{"compound": "LiCaRh4B4", "space_group": "F222", "method": "DFT-r2SCAN", "conventional cell volume [Å³]": 556.8, "number of atoms in the cell": 40, "volume per atom [Å³]": 13.92}
{"compound": "Ra2Be4AsP3", "space_group": "Amm2", "method": "DFT-r2SCAN", "unit-cell volume (20 atoms) [Å³]": 387.2, "volume per atom [Å³]": 19.36}
{"compound": "Cu2SnTe2S", "space_group": "Imm2", "method": "DFT-r2SCAN", "conventional cell volume [Å³]": 307.4, "number of atoms in the cell": 12}
{"compound": "HfZrS4", "space_group": "P-3m1", "method": "SevenNet-l3i5+D3(BJ) (machine-learned potential)", "unit cell volume [Å³]": 131.1, "number of atoms in the cell": 6}
{"compound": "V4Co5P5", "space_group": "I-4", "method": "DFT-r2SCAN", "cell volume V [Å³]": 366.6, "number of formula units Z": 2, "volume per atom [Å³]": 13.09}
{"compound": "B2 LaMg", "space_group": "Pm-3m", "method": "DFT-PBE", "volume of the unit cell (2 atoms) [Å³]": 62.44, "volume per atom [Å³]": 31.22}
{"compound": "RbNaMg2As2", "space_group": "P4mm", "method": "PBEsol+D3(BJ)", "unit cell volume [Å³]": 148.7, "number of atoms in the cell": 6, "volume per atom [Å³]": 24.78}
{"compound": "BiSb7Te12", "space_group": "C2/m", "method": "r²SCAN+rVV10", "cell volume (Z = 4) [Å³]": 2650}
{"compound": "In2AlGaAs2Sb2", "space_group": "Pm", "method": "AM05", "unit cell volume [Å³]": 228.8, "number of formula units Z": 1}
{"compound": "Ba2Sb", "space_group": "Fm-3m", "method": "TM", "unit-cell volume [Å³]": 545.5, "number of atoms in the cell": 12}
{"compound": "Eu4Pd8Cu4C", "space_group": "P4/mmm", "method": "PBE+U", "cell volume V [Å³]": 301.2, "number of atoms in the cell": 17, "volume per atom [Å³]": 17.72}
{"compound": "Cd3SeTe2", "space_group": "P3m1", "method": "PET-OMAD-S (machine-learned potential)", "volume of the conventional unit cell [Å³]": 192.8, "number of formula units Z": 1}